Calculated properties

## Cd₇Sb₂Te₄ (P4₂/nmc)
r2SCAN+rVV10 results
magnetic moment per formula unit: 0.00 μB

## Li₂PtSe₃ (C2/m)
r2SCAN+rVV10 results
magnetic moment per formula unit: 0.00 μB